First-principles data

Calculations on nickel titanium trioxide in R3c with r²SCAN+U yield a shear modulus of 85.1 GPa, a Young's modulus of 223 GPa, a Poisson ratio of 0.31, a density of 5.08 g/cm³, a hydrostatic bulk modulus of 198 GPa and a universal anisotropy index of 0.10. Experiment gives NiTiO3 (R-3) a density of 5.08 g/cm³.
Calculations on Sr2ScOsO6 in P21/c with r²SCAN yield a shear modulus of 82.6 GPa, a Young's modulus of 213 GPa, a Poisson ratio of 0.29, a density of 6.59 g/cm³, a hydrostatic bulk modulus of 169 GPa and a universal anisotropy index of 0.07.